First-principles data

compound & symmetry & theory & E_hull [meV/atom] & cohesive energy [eV/atom] & DOS(E_F) [per eV per atom] & bare electronic specific heat coefficient γ [mJ/(mol K²)] & ρ_calc [g/cm^3] & ΔE_f with SOC [eV/atom] \\
\hline
BaPtAl2 & Cmcm & r2SCAN & 0.0 & 4.58 & 0.54 & 5.12 & 6.55 & -0.852 \\